Simulation summary

Calculations on Ba<sub>7</sub>Bi<sub>2</sub>SbO<sub>2</sub> in I4/mmm with r²SCAN+rVV10 yield a Ba 5p PDOS per atom integrated over occupied states of 5.9, an occupied Ba 5p band centre relative to E<sub>F</sub> of -14.79 eV, a Bi 6s PDOS per atom integrated over occupied states of 1.8, an occupied Bi 6s band centre relative to E<sub>F</sub> of -10.78 eV, a Bi 6p PDOS per atom integrated over occupied states of 4.8 and an occupied Bi 6p band centre relative to E<sub>F</sub> of -2.28 eV.

With r²SCAN, we obtain for Ce2Ni2Sn in Immm a Ce 5d PDOS per atom integrated over occupied states of 2.4, an occupied Ce 5d band centre relative to E<sub>F</sub> of -2.20 eV, a Ce 4f PDOS per atom integrated over occupied states of 1.2, an occupied Ce 4f band centre relative to E<sub>F</sub> of -0.40 eV, a Ni 3d PDOS per atom integrated over occupied states of 8.9 and an occupied Ni 3d band centre relative to E<sub>F</sub> of -1.84 eV.